[HSE06] B3 beryllium telluride: complexity factor of the holes in HSE06 = 2.2, hole mass in HSE06, in the lightest direction = 0.38 mₑ, hole mass in HSE06, in the heaviest direction = 0.38 mₑ, least vertical distance from the holes' band to the next, near its edge, in HSE06 = 0.00 eV, assured complexity factor of the holes in HSE06 = 2.2, assured density-of-states mass of the holes in HSE06 = 0.64 mₑ